Computed values

crystal; space group; system; method; result
SrRh2; Fd-3m; -; r²SCAN; "imaginary dielectric function ε2 (interband only) at 3 eV 8.5; imaginary dielectric function ε2 (interband only) at 5 eV 5.9"
NaPd3O4; Pm-3n; -; r²SCAN; volume per atom 11.4 Å³/atom
Y3Pt2AgIn3; P-62m; -; r²SCAN; mean interband ε″ (800–2500 nm) 25
hexagonal C2GeV4Zn; P-6m2; (10-11) surface, V-terminated, with C beneath; r²SCAN; workfunction 3.55 eV